Computed values

1. TaNa₂Cs₃O₅ (space group No. 2): DFT-r2SCAN lattice thermal conductivity in its best direction at 300 K by the Boltzmann equation in r2SCAN 0.88 W/(m K), free path beyond which half of the heat is carried at 300 K by the Boltzmann equation in r2SCAN 3.4 nm, mean lattice thermal conductivity with one isotope of each element at 300 K by the Boltzmann equation in r2SCAN 0.73 W/(m K), share of the heat-carrying phonons' scattering that is by four-phonon collisions at 300 K by the Boltzmann equation in r2SCAN 14 %
2. delafossite CoCuO₂ (space group No. 166), temperature: 300, grain: 20: DFT-r2SCAN lattice thermal conductivity in its best direction at 300 K by the Boltzmann equation in r2SCAN 110.12 W/(m K), lattice thermal conductivity in its worst direction at 300 K by the Boltzmann equation in r2SCAN 109.27 W/(m K), ratio of the best direction's lattice thermal conductivity to the worst's at 300 K by the Boltzmann equation in r2SCAN 1.01, mean lattice thermal conductivity with one isotope of each element at 300 K by the Boltzmann equation in r2SCAN 112.21 W/(m K), mean width of the phonons, as a share of their frequency, at 300 K by the Boltzmann equation in r2SCAN 1.2 %, share of the lattice thermal conductivity that is tunnelling between modes at 300 K by the Boltzmann equation in r2SCAN 0.0 %
3. CsI₃ (space group No. 62), temperature: 300: r2SCAN+rVV10 lattice thermal conductivity in its best direction at 300 K by the Boltzmann equation in r2SCAN 0.26 W/(m K), lattice thermal conductivity in its worst direction at 300 K by the Boltzmann equation in r2SCAN 0.22 W/(m K), ratio of the best direction's lattice thermal conductivity to the worst's at 300 K by the Boltzmann equation in r2SCAN 1.18, mean lattice thermal conductivity with one isotope of each element at 300 K by the Boltzmann equation in r2SCAN 0.23 W/(m K), mean width of the phonons, as a share of their frequency, in r2SCAN with dispersion forces at 300 K 6.8 %, share of the lattice thermal conductivity that is tunnelling between modes in r2SCAN with dispersion forces at 300 K 35 %
4. Li4O(O2) (space group C2/m), temperature: 300: DFT-r2SCAN lattice thermal conductivity in its best direction at 300 K by the Boltzmann equation in r2SCAN 8.55 W/(m K), mean lattice thermal conductivity with one isotope of each element at 300 K by the Boltzmann equation in r2SCAN 6.91 W/(m K), share of the heat-carrying phonons' scattering that is by four-phonon collisions at 300 K by the Boltzmann equation in r2SCAN 12 %, free path beyond which half of the heat is carried at 300 K by the Boltzmann equation in r2SCAN 10.4 nm